HSE06 gives SrMgZn2HF7 (Amm2) a mean distance from H to its 2 nearest neighbours of 1.920 Å.

r2SCAN predicts that ordered Sn₀.₅Ge₀.₅Se₀.₅Te₀.₅(010) (Cc) (8.4 Å slab) has a calculated band gap of 0.71 eV.

HSE06 with spin–orbit coupling predicts that conduction-band electrons in MoRh₂O₆ (P4₂/mnm) has a highest power factor over relaxation time (with a coefficient of at least 100 microvolt per K, 300 K) of 3.5 ×10¹⁰ W/(m K² s) and a highest power factor over relaxation time (with a coefficient of at least 100 microvolt per K, 600 K) of 18 ×10¹⁰ W/(m K² s).

HSE06 with spin–orbit coupling predicts that an In₀.₀₆₂₅Al₀.₉₃₇₅As₀.₆₈₇₅Sb₀.₃₁₂₅/Hg₀.₀₆₂₅Zn₀.₉₃₇₅S₀.₁₂₅Te₀.₈₇₅ heterostructure, pseudomorphic on CdS₀.₆₂₅Se₀.₃₇₅(110) has a hole barrier from the first layer into the second of 0.044 eV, a calculated first layer's gap of 1.549 eV and a calculated second layer's gap of 1.706 eV.

HISS gives the (001) surface of Ca2CdO3 (Immm) (15.0 Å film) a calculated band gap of 3.20 eV.

r2SCAN+rVV10 predicts that the hafnium nitride (100)–1L-GeS interface (remark: the sheet didn't stay whole) has a unrelaxed work of separation of 1.97 J/m², a spacing of 2.79 Å, a work function of the contact of 2.28 eV and a change of vacuum level on adding the sheet of 1.61 eV.

HSE06 gives RbAgI2 (Cmcm) a calculated least direct gap of 3.09 eV, a calculated band gap with spin-orbit coupling of 2.90 eV and a calculated least direct gap with spin-orbit coupling of 2.90 eV.

PBEsol gives Y₂N (R-3m) a calculated band gap of 0.00 eV.

r2SCAN+rVV10 gives LaKS₄(102) (P4/nbm) a surface energy of 0.56 J/m2.

r2SCAN predicts that Sr4In3Ge (Pmm2) has a shear modulus of 21.1 GPa, a Young's modulus of 51.9 GPa, a Poisson ratio of 0.23, a density of 4.65 g/cm³, a hydrostatic bulk modulus of 31.9 GPa and a universal anisotropy index of 0.51.

PBEsol predicts that FeUAs₂ (P4/nmm) (uniaxial strain ε = +2% along [100]) (remark: doubtful) has a largest spin moment on one atom of 0.417 μB.

r2SCAN+rVV10 gives AgLaSe₂ (P-42₁m) an energy above hull of 54 meV/atom, a cohesive energy of 4.68 eV/atom and a density of 6.11 g/cm³.

r2SCAN shifted to the HSE06 gap gives LaCrO4F (C2/m) a refractive index at 589 nm (along b) of 1.90, a refractive index at 589 nm (nearly perpendicular to the bc plane) of 1.99 and a refractive index at 589 nm (at 3° from c) of 2.01.

r2SCAN gives ordered Ge₀.₂Si₀.₈ (C2/m) a shear modulus (Hill average) of 67.13 GPa, a Young's modulus (Hill average) of 162.1 GPa, a Poisson's ratio (Hill average) of 0.207, a Vickers hardness (empirical estimate) of 10.14 GPa and a longitudinal speed of sound in a polycrystal of 7.805 km/s. In the lab, Ge0.2Si0.8 (alloy, Fd-3m) shows a Young's modulus of 141 GPa (polycrystal, n-type, spark plasma sintered, nanoindentation), a Poisson's ratio of 0.235 (polycrystal, n-type, ball milled and hot pressed) and a nanoindentation hardness of 13.7 GPa (polycrystal, n-type, ball milled, spark plasma sintered).

r2SCAN predicts that Fe3Co3Si2 (R3m) has a volume of 10.8 Å³/atom.

r2SCAN predicts that MnMgS₂ (R3m) has an elastic constant (C11) of 92.9 GPa, an elastic constant (C12) of 47.3 GPa, an elastic constant (C13) of 41.3 GPa, an elastic constant (C33) of 98.4 GPa, an elastic constant (C44) of 17.0 GPa and an elastic constant (C14) of -8.2 GPa.